Crystal  Space group  Functional  Result
InMn₂AgSe₄  I4̄2m, no. 121  r2SCAN+rVV10  rms vibrational amplitude of selenium in the c direction at 298 K 0.135 angstrom; rms vibrational amplitude of selenium in a direction perpendicular to c at 298 K 0.132 angstrom
monocalcium gallate  Pna2₁, no. 33  r²SCAN  rms displacement of O along the a axis at 298 K 0.091 angstrom; root-mean-square displacement of oxygen atoms along b at 298 K 0.108 angstrom; rms vibrational amplitude of oxygen in the c direction at 298 K 0.094 angstrom
RhBa₄O₆  R3̄c, no. 167  r²SCAN  rms vibrational amplitude of barium in the c direction at 298 K 0.088 angstrom; rms vibrational amplitude of barium in a direction perpendicular to c at 298 K 0.091 angstrom; rms vibrational amplitude of rhodium in the c direction at 298 K 0.063 angstrom; rms vibrational amplitude of rhodium in a direction perpendicular to c at 298 K 0.068 angstrom; rms vibrational amplitude of oxygen in the c direction at 298 K 0.092 angstrom; rms vibrational amplitude of oxygen in a direction perpendicular to c at 298 K 0.095 angstrom
Sr₆TeSe₂S₃  C2/m, no. 12  r2SCAN+rVV10  rms displacement of Se along the a axis at 298 K 0.095 angstrom; root-mean-square displacement of selenium atoms along b at 298 K 0.095 angstrom; rms vibrational amplitude of selenium in the c direction at 298 K 0.095 angstrom; rms displacement of S along the a axis at 298 K 0.096 angstrom; root-mean-square displacement of sulfur atoms along b at 298 K 0.096 angstrom; rms vibrational amplitude of sulfur in the c direction at 298 K 0.096 angstrom
lutetium orthoniobate  P2/c, no. 13  r²SCAN  rms displacement of Lu along the a axis at 298 K 0.062 angstrom; root-mean-square displacement of lutetium atoms along b at 298 K 0.065 angstrom; rms vibrational amplitude of lutetium in the c direction at 298 K 0.063 angstrom; rms displacement of Nb along the a axis at 298 K 0.058 angstrom; root-mean-square displacement of niobium atoms along b at 298 K 0.062 angstrom; rms vibrational amplitude of niobium in the c direction at 298 K 0.056 angstrom
HfCu₂Te₂Se  C2/m, no. 12  r²SCAN  rms displacement of Cu along the a axis at 298 K 0.118 angstrom; root-mean-square displacement of copper atoms along b at 298 K 0.118 angstrom; rms vibrational amplitude of copper in the c direction at 298 K 0.111 angstrom; rms displacement of Hf along the a axis at 298 K 0.085 angstrom; root-mean-square displacement of hafnium atoms along b at 298 K 0.090 angstrom; rms vibrational amplitude of hafnium in the c direction at 298 K 0.087 angstrom
Zn₄B₂S₆O₂₅  P3̄, no. 147  r²SCAN  rms vibrational amplitude of oxygen in the c direction at 298 K 0.115 angstrom; rms vibrational amplitude of oxygen in a direction perpendicular to c at 298 K 0.104 angstrom
TaAgS₃  Cmcm, no. 63  r²SCAN  rms displacement of S along the a axis at 298 K 0.078 angstrom; root-mean-square displacement of sulfur atoms along b at 298 K 0.085 angstrom; rms vibrational amplitude of sulfur in the c direction at 298 K 0.071 angstrom
BiAlBr6  P-1  r2SCAN+rVV10  rms displacement of Br along the a axis at 298 K 0.179 angstrom; root-mean-square displacement of bromine atoms along b at 298 K 0.184 angstrom; rms vibrational amplitude of bromine in the c direction at 298 K 0.181 angstrom
Al₅Ni₂Zr  I4/mmm, no. 139  r²SCAN  rms vibrational amplitude of zirconium in the c direction at 298 K 0.056 angstrom; rms vibrational amplitude of zirconium in a direction perpendicular to c at 298 K 0.054 angstrom; rms vibrational amplitude of nickel in the c direction at 298 K 0.073 angstrom; rms vibrational amplitude of nickel in a direction perpendicular to c at 298 K 0.075 angstrom; rms vibrational amplitude of aluminum in the c direction at 298 K 0.078 angstrom; rms vibrational amplitude of aluminum in a direction perpendicular to c at 298 K 0.072 angstrom
CoZnSi₂O₆  C2/c, no. 15  r2SCAN+U  rms displacement of Zn along the a axis at 298 K 0.090 angstrom; root-mean-square displacement of zinc atoms along b at 298 K 0.089 angstrom; rms vibrational amplitude of zinc in the c direction at 298 K 0.076 angstrom; rms displacement of Co along the a axis at 298 K 0.079 angstrom; root-mean-square displacement of cobalt atoms along b at 298 K 0.085 angstrom; rms vibrational amplitude of cobalt in the c direction at 298 K 0.066 angstrom
ZnMnTiP₃O₁₂  Cc, no. 9  r2SCAN+U  rms displacement of Ti along the a axis at 298 K 0.068 angstrom; root-mean-square displacement of titanium atoms along b at 298 K 0.073 angstrom; rms vibrational amplitude of titanium in the c direction at 298 K 0.071 angstrom; rms displacement of P along the a axis at 298 K 0.082 angstrom; root-mean-square displacement of phosphorus atoms along b at 298 K 0.068 angstrom; rms vibrational amplitude of phosphorus in the c direction at 298 K 0.078 angstrom
Ca2PI  R-3m  r2SCAN+rVV10  rms vibrational amplitude of calcium in the c direction at 298 K 0.105 angstrom; rms vibrational amplitude of calcium in a direction perpendicular to c at 298 K 0.102 angstrom; rms vibrational amplitude of phosphorus in the c direction at 298 K 0.110 angstrom; rms vibrational amplitude of phosphorus in a direction perpendicular to c at 298 K 0.090 angstrom; rms vibrational amplitude of iodine in the c direction at 298 K 0.112 angstrom; rms vibrational amplitude of iodine in a direction perpendicular to c at 298 K 0.122 angstrom
ZrY₆O₁₂  R3̄, no. 148  r²SCAN  rms vibrational amplitude of yttrium in the c direction at 298 K 0.064 angstrom; rms vibrational amplitude of yttrium in a direction perpendicular to c at 298 K 0.065 angstrom; rms vibrational amplitude of zirconium in the c direction at 298 K 0.065 angstrom; rms vibrational amplitude of zirconium in a direction perpendicular to c at 298 K 0.058 angstrom; rms vibrational amplitude of oxygen in the c direction at 298 K 0.079 angstrom; rms vibrational amplitude of oxygen in a direction perpendicular to c at 298 K 0.078 angstrom
NbCa₂N₃  Cmc2₁, no. 36  r²SCAN  rms displacement of Ca along the a axis at 298 K 0.083 angstrom; root-mean-square displacement of calcium atoms along b at 298 K 0.081 angstrom; rms vibrational amplitude of calcium in the c direction at 298 K 0.084 angstrom; rms displacement of Nb along the a axis at 298 K 0.067 angstrom; root-mean-square displacement of niobium atoms along b at 298 K 0.060 angstrom; rms vibrational amplitude of niobium in the c direction at 298 K 0.078 angstrom
InNiTb  P6̄2m, no. 189  r²SCAN  rms vibrational amplitude of terbium in the c direction at 298 K 0.086 angstrom; rms vibrational amplitude of terbium in a direction perpendicular to c at 298 K 0.093 angstrom; rms vibrational amplitude of nickel in the c direction at 298 K 0.100 angstrom; rms vibrational amplitude of nickel in a direction perpendicular to c at 298 K 0.098 angstrom; rms vibrational amplitude of indium in the c direction at 298 K 0.096 angstrom; rms vibrational amplitude of indium in a direction perpendicular to c at 298 K 0.087 angstrom
Bi₄Te₃Se₃  R3m, no. 160  r2SCAN+rVV10  rms vibrational amplitude of bismuth in the c direction at 298 K 0.131 angstrom; rms vibrational amplitude of bismuth in a direction perpendicular to c at 298 K 0.107 angstrom; rms vibrational amplitude of tellurium in the c direction at 298 K 0.120 angstrom; rms vibrational amplitude of tellurium in a direction perpendicular to c at 298 K 0.104 angstrom; rms vibrational amplitude of selenium in the c direction at 298 K 0.113 angstrom; rms vibrational amplitude of selenium in a direction perpendicular to c at 298 K 0.101 angstrom
Ca₃SbP  Pmmn, no. 59  r2SCAN+rVV10  rms displacement of Ca along the a axis at 298 K 0.106 angstrom; root-mean-square displacement of calcium atoms along b at 298 K 0.143 angstrom; rms vibrational amplitude of calcium in the c direction at 298 K 0.108 angstrom; rms displacement of Sb along the a axis at 298 K 0.086 angstrom; root-mean-square displacement of antimony atoms along b at 298 K 0.124 angstrom; rms vibrational amplitude of antimony in the c direction at 298 K 0.106 angstrom
Bi₂Mn₂Ba₂O  P6₃/mmc, no. 194  r2SCAN+rVV10  rms vibrational amplitude of barium in the c direction at 298 K 0.104 angstrom; rms vibrational amplitude of barium in a direction perpendicular to c at 298 K 0.107 angstrom; rms vibrational amplitude of manganese in the c direction at 298 K 0.095 angstrom; rms vibrational amplitude of manganese in a direction perpendicular to c at 298 K 0.108 angstrom; rms vibrational amplitude of bismuth in the c direction at 298 K 0.109 angstrom; rms vibrational amplitude of bismuth in a direction perpendicular to c at 298 K 0.098 angstrom
Sr7Sn(BO3)6  R-3  r²SCAN  rms vibrational amplitude of oxygen in the c direction at 298 K 0.095 angstrom; rms vibrational amplitude of oxygen in a direction perpendicular to c at 298 K 0.105 angstrom
AgSn₄P₆O₂₄  P1̄, no. 2  r²SCAN  rms displacement of Ag along the a axis at 298 K 0.122 angstrom; root-mean-square displacement of silver atoms along b at 298 K 0.137 angstrom; rms vibrational amplitude of silver in the c direction at 298 K 0.085 angstrom; rms displacement of Sn along the a axis at 298 K 0.072 angstrom; root-mean-square displacement of tin atoms along b at 298 K 0.070 angstrom; rms vibrational amplitude of tin in the c direction at 298 K 0.071 angstrom
brownmillerite dicalcium ferrite  -  r2SCAN+U  rms displacement of Ca along the a axis at 298 K 0.101 angstrom; root-mean-square displacement of calcium atoms along b at 298 K 0.078 angstrom; rms vibrational amplitude of calcium in the c direction at 298 K 0.084 angstrom; rms displacement of Fe along the a axis at 298 K 0.068 angstrom; root-mean-square displacement of iron atoms along b at 298 K 0.078 angstrom; rms vibrational amplitude of iron in the c direction at 298 K 0.068 angstrom
Cu₂AgPSe₄  I4̄2m, no. 121  r²SCAN  rms vibrational amplitude of selenium in the c direction at 298 K 0.127 angstrom; rms vibrational amplitude of selenium in a direction perpendicular to c at 298 K 0.112 angstrom
CuUO4  P21/c  r²SCAN  rms displacement of O along the a axis at 298 K 0.090 angstrom; root-mean-square displacement of oxygen atoms along b at 298 K 0.097 angstrom; rms vibrational amplitude of oxygen in the c direction at 298 K 0.108 angstrom
Sr2InF7  P21/c  r²SCAN  rms displacement of Sr along the a axis at 298 K 0.094 angstrom; root-mean-square displacement of strontium atoms along b at 298 K 0.084 angstrom; rms vibrational amplitude of strontium in the c direction at 298 K 0.082 angstrom; rms displacement of In along the a axis at 298 K 0.078 angstrom; root-mean-square displacement of indium atoms along b at 298 K 0.075 angstrom; rms vibrational amplitude of indium in the c direction at 298 K 0.076 angstrom
NbTaCu₆S₈  P4̄m2, no. 115  r²SCAN  rms vibrational amplitude of sulfur in the c direction at 298 K 0.098 angstrom; rms vibrational amplitude of sulfur in a direction perpendicular to c at 298 K 0.099 angstrom
BaSe2O5  P21/c  r²SCAN  rms displacement of Ba along the a axis at 298 K 0.101 angstrom; root-mean-square displacement of barium atoms along b at 298 K 0.107 angstrom; rms vibrational amplitude of barium in the c direction at 298 K 0.106 angstrom; rms displacement of Se along the a axis at 298 K 0.095 angstrom; root-mean-square displacement of selenium atoms along b at 298 K 0.104 angstrom; rms vibrational amplitude of selenium in the c direction at 298 K 0.106 angstrom
SnGeMoO₆  P4₂nm, no. 102  r²SCAN  rms vibrational amplitude of tin in the c direction at 298 K 0.049 angstrom; rms vibrational amplitude of tin in a direction perpendicular to c at 298 K 0.056 angstrom; rms vibrational amplitude of germanium in the c direction at 298 K 0.051 angstrom; rms vibrational amplitude of germanium in a direction perpendicular to c at 298 K 0.057 angstrom; rms vibrational amplitude of molybdenum in the c direction at 298 K 0.048 angstrom; rms vibrational amplitude of molybdenum in a direction perpendicular to c at 298 K 0.054 angstrom